First-principles data

Q: What does r2SCAN give for Y2Ir4ZnGe3 (space group P-4m2)?
A: The L* (CIELAB colour) is 77, the a* (CIELAB colour) is -2, the CIELAB b* (+ yellow, − blue) is 2 and the C*ab is 3.

Task: estimate the r2SCAN result for MgPtZn2 (space group Pnma).
Answer: L* (CIELAB colour) 83, a* (CIELAB colour) 1, CIELAB b* (+ yellow, − blue) 4 and C*ab 4

Q: What does r2SCAN give for MgHfPt2 (space group Cmcm)?
A: The L* (CIELAB colour) is 80, the a* (CIELAB colour) is 5, the CIELAB b* (+ yellow, − blue) is 24 and the C*ab is 24.

Task: estimate the r2SCAN result for MgPd2Bi (space group Fm-3m).
Answer: L* (CIELAB colour) 79, a* (CIELAB colour) 1, CIELAB b* (+ yellow, − blue) -1 and C*ab 1

Q: What does r2SCAN give for Y3MgNi8 (space group R3m)?
A: The L* (CIELAB colour) is 80, the a* (CIELAB colour) is 2, the CIELAB b* (+ yellow, − blue) is 5 and the C*ab is 5.

Q: What does r2SCAN give for Zr8Cu3Ag (space group P4/mmm)?
A: The L* (CIELAB colour) is 81, the a* (CIELAB colour) is -1, the CIELAB b* (+ yellow, − blue) is -5 and the C*ab is 5.

Q: What does r2SCAN give for CrRhPt (space group I4mm)?
A: The L* (CIELAB colour) is 85, the a* (CIELAB colour) is 0.00, the CIELAB b* (+ yellow, − blue) is 1 and the C*ab is 1.

Q: What does r2SCAN give for Au6ZnGa (space group P-1)?
A: The L* (CIELAB colour) is 91, the a* (CIELAB colour) is -1, the CIELAB b* (+ yellow, − blue) is 4 and the C*ab is 5.

Task: estimate the r2SCAN result for CaMg4Sn3 (space group P4/mmm).
Answer: L* (CIELAB colour) 79, a* (CIELAB colour) -1, CIELAB b* (+ yellow, − blue) -4 and C*ab 4

Task: estimate the r2SCAN result for YGaSi (space group P63/mmc).
Answer: L* (CIELAB colour) 82, a* (CIELAB colour) 3, CIELAB b* (+ yellow, − blue) 9 and C*ab 9

Q: What does r2SCAN give for Ni2CuB2 (space group P4/mbm)?
A: The L* (CIELAB colour) is 74, the a* (CIELAB colour) is -1, the CIELAB b* (+ yellow, − blue) is -1 and the C*ab is 1.

Q: What does r2SCAN give for TaW5Mo6 (space group Immm)?
A: The L* (CIELAB colour) is 78, the a* (CIELAB colour) is 2, the CIELAB b* (+ yellow, − blue) is -1 and the C*ab is 3.